DFT results

Zr3NbMo2N6 (space group Cm)
functional: PET-MAD-S 1.6 (machine-learned potential)
conventional cell volume: 275.3 Å³
number of formula units Z: 2

cubic Ge7C (space group P-43m)
functional: DFT-PBE
volume of the conventional unit cell (Z = 1): 165.0 Å³

tetragonal TiPt5Si (space group P4/mmm)
functional: DFT (LDA)
cell volume: 103.0 Å³
number of atoms in the cell: 7

orthorhombic Hf3Rh5 (space group Cmmm)
functional: DFT (r2SCAN)
cell volume V: 257.9 Å³
number of atoms in the cell: 16
volume per atom: 16.12 Å³

trigonal LiAgRhF6 (space group P-31c)
functional: DFT (r2SCAN)
unit cell volume (18 atoms): 227.0 Å³

trigonal LiPt2NbS6 (space group P3m1)
functional: r2SCAN+rVV10
cell volume: 181.2 Å³
number of atoms in the cell: 10
volume per atom: 18.12 Å³

orthorhombic Fe13Ga3 (space group Amm2)
functional: DFT (r2SCAN)
conventional cell volume (32 atoms): 387.5 Å³
volume per atom: 12.11 Å³

chalcocyanite (copper sulfate)
functional: BLYP
volume of the unit cell: 307.4 Å³
number of formula units Z: 4
volume per atom: 12.81 Å³

tetragonal In4PAs2Sb (space group I-4)
functional: DFT-PBEsol
cell volume: 463.5 Å³
number of formula units Z: 2

monoclinic In2BNAs2 (space group Cm)
functional: DFT (r2SCAN)
conventional cell volume: 223.5 Å³
number of atoms in the cell: 12
volume per atom: 18.62 Å³

trigonal manganese hexacyanoosmate(II) (space group P-31m)
functional: DFT (r2SCAN)
unit-cell volume: 212.7 Å³
number of atoms in the cell: 15

rhombohedral AuSn2Sb (space group R-3m)
functional: AM05
cell volume V (hexagonal axes, Z = 3): 300.9 Å³
volume per atom: 25.08 Å³